DFT results

Li₂Pd₃Zn in P4/mmm, #123 by DFT (PBEsol) => volume of the conventional unit cell 78.23 Å³, number of atoms in the cell 6
Nb₇Au in P4/mmm, #123 by rev-vdW-DF2 => cell volume (Z = 1) 143.7 Å³, volume per atom 17.97 Å³
HfZr₃Al₁₂ in Amm2, #38 by DFT (PBE) (remark: doubtful: it relaxed to a cell whose proportions differ from the given one's by over 8%) => conventional cell volume 556.7 Å³, number of formula units Z 2
Na5Cd2InZr2O10 in C2/m by HSE06 hybrid DFT => conventional cell volume 507.6 Å³, number of atoms in the cell 40